Calculations on conduction electrons in Ba<sub>2</sub>Zr<sub>3</sub>O<sub>8</sub> (C2/m, monoclinic) with HSE06+SOC yield a peak thermoelectric power factor per relaxation time at room temperature for a thermopower magnitude of 100 μV/K or more of 6.8 ×10¹⁰ W/(m K² s).

With r2SCAN+SOC, we obtain for p-type carriers in Mg<sub>2</sub>HfO<sub>4</sub> (C2/m, monoclinic) a maximum PF/τ at room temperature of 9.3 ×10¹⁰ W/(m K² s), a maximum PF/τ at 600 K of 34 ×10¹⁰ W/(m K² s) and a maximum PF/τ at 900 K of 54 ×10¹⁰ W/(m K² s).

With r2SCAN+SOC, we obtain for electrons in Sr4As2O (I4/mmm) a maximum PF/τ at room temperature of 2.7 ×10¹⁰ W/(m K² s), a maximum PF/τ at 600 K of 7.2 ×10¹⁰ W/(m K² s) and a maximum PF/τ at 900 K of 13 ×10¹⁰ W/(m K² s).

With r2SCAN+SOC, we obtain for holes in AlSiP (P3m1) a maximum PF/τ at room temperature of 11 ×10¹⁰ W/(m K² s), a maximum PF/τ at 600 K of 29 ×10¹⁰ W/(m K² s) and a maximum PF/τ at 900 K of 53 ×10¹⁰ W/(m K² s).

Calculations on p-type carriers in CsCl-type HfRu with r2SCAN+SOC (remark: The undoped crystal's own electrons and holes change the coefficient by 10 μV/K or more up to 10²¹ per cm³ at 300 K, up to 10²¹ at 600 K and up to 10²¹ at 900 K, and the second set's often at heavier doping and lower temperature too. Those values hang on the overlap, and on giving electrons and holes the same relaxation time) yield a maximum PF/τ at room temperature of 1.1 ×10¹⁰ W/(m K² s), a maximum PF/τ at 600 K of 4.1 ×10¹⁰ W/(m K² s) and a maximum PF/τ at 900 K of 7.4 ×10¹⁰ W/(m K² s).

Calculations on conduction electrons in ordered Mg<sub>0.25</sub>Cd<sub>0.25</sub>Zn<sub>0.5</sub>O (I-42m, tetragonal) with HSE06+SOC yield a maximum PF/τ at room temperature of 2.1 ×10¹⁰ W/(m K² s), a maximum PF/τ at 600 K of 5.9 ×10¹⁰ W/(m K² s) and a maximum PF/τ at 900 K of 11 ×10¹⁰ W/(m K² s).

With r2SCAN+SOC, we obtain for conduction electrons in Ca<sub>3</sub>Al<sub>2</sub>Si<sub>2</sub> (Immm, orthorhombic) (remark: The undoped crystal's own electrons and holes change the coefficient by 10 μV/K or more up to 10²¹ per cm³ at 300 K, up to 10²¹ at 600 K and up to 10²¹ at 900 K, and the second set's often at heavier doping and lower temperature too. Those values, of which some even have their sign reversed, hang on the overlap, and on giving electrons and holes the same relaxation time. r2SCAN can close a real gap. HSE06 gives these bands no gap) a maximum PF/τ at 900 K of 0.27 ×10¹⁰ W/(m K² s).

Calculations on p-type carriers in SrCa<sub>2</sub>(PO<sub>4</sub>)<sub>2</sub> (R-3m, rhombohedral) with r2SCAN+SOC yield a maximum PF/τ at room temperature of 18 ×10¹⁰ W/(m K² s), a maximum PF/τ at 600 K of 31 ×10¹⁰ W/(m K² s) and a maximum PF/τ at 900 K of 33 ×10¹⁰ W/(m K² s).

With HSE06+SOC, we obtain for p-type carriers in ordered Mg<sub>0.5</sub>Cd<sub>0.5</sub>Se (R3m, rhombohedral) a peak thermoelectric power factor per relaxation time at room temperature for a thermopower magnitude of 100 μV/K or more of 6.3 ×10¹⁰ W/(m K² s).

With r2SCAN+SOC, we obtain for conduction electrons in NbIrSi (Pnma, orthorhombic) (remark: The undoped crystal's own electrons and holes change the coefficient by 10 μV/K or more up to 10²¹ per cm³ at 300 K, up to 10²¹ at 600 K and up to 10²¹ at 900 K, and the second set's often at heavier doping and lower temperature too. Those values, of which some even have their sign reversed, hang on the overlap, and on giving electrons and holes the same relaxation time. HSE06 gives these bands no gap) a maximum PF/τ at room temperature of 0.00097 ×10¹⁰ W/(m K² s), a maximum PF/τ at 600 K of 0.26 ×10¹⁰ W/(m K² s) and a maximum PF/τ at 900 K of 0.82 ×10¹⁰ W/(m K² s).

Calculations on holes in Ba2SrSnO (Imma) with HSE06+SOC yield a maximum PF/τ at room temperature of 5.3 ×10¹⁰ W/(m K² s), a maximum PF/τ at 600 K of 8.7 ×10¹⁰ W/(m K² s) and a maximum PF/τ at 900 K of 21 ×10¹⁰ W/(m K² s).

Calculations on p-type carriers in Ca<sub>2</sub>InN (Cmcm, orthorhombic) with r2SCAN+SOC (remark: The undoped crystal's own electrons and holes change the coefficient by 10 μV/K or more up to 10²¹ per cm³ at 300 K, up to 10²¹ at 600 K and up to 10²¹ at 900 K, and the second set's often at heavier doping and lower temperature too. Those values hang on the overlap, and on giving electrons and holes the same relaxation time. r2SCAN can close a real gap. HSE06 gives these bands no gap) yield a maximum PF/τ at room temperature of 2.2 ×10¹⁰ W/(m K² s), a maximum PF/τ at 600 K of 2.8 ×10¹⁰ W/(m K² s) and a maximum PF/τ at 900 K of 1.8 ×10¹⁰ W/(m K² s).

With HSE06+SOC, we obtain for conduction electrons in hawleyite (cadmium sulfide) a maximum PF/τ at room temperature of 1.7 ×10¹⁰ W/(m K² s), a maximum PF/τ at 600 K of 4.6 ×10¹⁰ W/(m K² s) and a maximum PF/τ at 900 K of 8.2 ×10¹⁰ W/(m K² s).

Calculations on conduction electrons in YF<sub>3</sub> (yttrium fluoride) (Cmcm, orthorhombic) with HSE06+SOC yield a maximum PF/τ at room temperature of 5.0 ×10¹⁰ W/(m K² s), a maximum PF/τ at 600 K of 14 ×10¹⁰ W/(m K² s) and a maximum PF/τ at 900 K of 26 ×10¹⁰ W/(m K² s).

With HSE06+SOC, we obtain for conduction electrons in c-indium oxide a maximum PF/τ at room temperature of 1.9 ×10¹⁰ W/(m K² s), a maximum PF/τ at 600 K of 5.4 ×10¹⁰ W/(m K² s) and a maximum PF/τ at 900 K of 9.7 ×10¹⁰ W/(m K² s).

With r2SCAN+SOC, we obtain for conduction electrons in CaBi<sub>2</sub>Se<sub>4</sub> (R-3m, rhombohedral) (remark: The undoped crystal's own electrons and holes change the coefficient by 10 μV/K or more up to 10¹⁸ per cm³ at 600 K and up to 10¹⁹ at 900 K, and the second set's often at heavier doping and lower temperature too. Those values hang on the gap, and on giving electrons and holes the same relaxation time. r2SCAN usually makes a gap too narrow. HSE06 gives these bands a gap of 0.58 eV) a maximum PF/τ at room temperature of 2.0 ×10¹⁰ W/(m K² s).

With HSE06+SOC, we obtain for conduction electrons in K<sub>2</sub>Mg(H<sub>2</sub>P<sub>2</sub>O<sub>7</sub>)<sub>2</sub>·2H<sub>2</sub>O (P-1, triclinic) a maximum PF/τ at room temperature of 3.0 ×10¹⁰ W/(m K² s), a maximum PF/τ at 600 K of 8.4 ×10¹⁰ W/(m K² s) and a maximum PF/τ at 900 K of 15 ×10¹⁰ W/(m K² s).

Calculations on electrons in BaBiO2Cl (Cmcm) with r2SCAN+SOC yield a maximum PF/τ at room temperature of 12 ×10¹⁰ W/(m K² s), a maximum PF/τ at 600 K of 24 ×10¹⁰ W/(m K² s) and a maximum PF/τ at 900 K of 32 ×10¹⁰ W/(m K² s).

Calculations on p-type carriers in PbSO<sub>4</sub> (lead sulfate) (Pnma, orthorhombic) with HSE06+SOC yield a maximum PF/τ at room temperature of 14 ×10¹⁰ W/(m K² s), a maximum PF/τ at 600 K of 34 ×10¹⁰ W/(m K² s) and a maximum PF/τ at 900 K of 44 ×10¹⁰ W/(m K² s).

With r2SCAN+SOC, we obtain for p-type carriers in C<sub>2</sub>H<sub>6</sub>BaN<sub>8</sub>O<sub>4</sub> (C2/c, monoclinic) (remark: The holes are so heavy that they may hop rather than move in bands, which the calculation assumes) a maximum PF/τ at room temperature of 7.6 ×10¹⁰ W/(m K² s), a maximum PF/τ at 600 K of 9.3 ×10¹⁰ W/(m K² s) and a maximum PF/τ at 900 K of 9.5 ×10¹⁰ W/(m K² s).

Calculations on conduction electrons in CaSc<sub>2</sub>TiO<sub>6</sub> (R3, rhombohedral) with r2SCAN+SOC (remark: The electrons are so heavy that they may hop rather than move in bands, which the calculation assumes) yield a maximum PF/τ at room temperature of 15 ×10¹⁰ W/(m K² s), a maximum PF/τ at 600 K of 16 ×10¹⁰ W/(m K² s) and a maximum PF/τ at 900 K of 14 ×10¹⁰ W/(m K² s).

Calculations on holes in SrMg5Sb4 (P-3m1) with r2SCAN+SOC (remark: The undoped crystal's own electrons and holes change the coefficient by 10 μV/K or more up to 10¹⁸ per cm³ at 600 K and up to 10¹⁹ at 900 K, and the second set's often at heavier doping and lower temperature too. Those values hang on the gap, and on giving electrons and holes the same relaxation time. r2SCAN usually makes a gap too narrow. HSE06 gives these bands a gap of 0.71 eV) yield a peak thermoelectric power factor per relaxation time at room temperature for a thermopower magnitude of 100 μV/K or more of 2.8 ×10¹⁰ W/(m K² s).

Calculations on p-type carriers in InNbO<sub>4</sub> (indium niobate) (C2/m, monoclinic) with r2SCAN+SOC yield a maximum PF/τ at room temperature of 13 ×10¹⁰ W/(m K² s), a maximum PF/τ at 600 K of 25 ×10¹⁰ W/(m K² s) and a maximum PF/τ at 900 K of 34 ×10¹⁰ W/(m K² s).

With r2SCAN+SOC, we obtain for p-type carriers in NbPtGa (F-43m, cubic) (remark: The undoped crystal's own electrons and holes change the coefficient by 10 μV/K or more up to 10¹⁸ per cm³ at 600 K and up to 10¹⁹ at 900 K, and the second set's often at heavier doping and lower temperature too. Those values hang on the gap, and on giving electrons and holes the same relaxation time. HSE06 gives these bands a gap of 0.92 eV) a maximum PF/τ at room temperature of 27 ×10¹⁰ W/(m K² s), a maximum PF/τ at 600 K of 70 ×10¹⁰ W/(m K² s) and a maximum PF/τ at 900 K of 110 ×10¹⁰ W/(m K² s).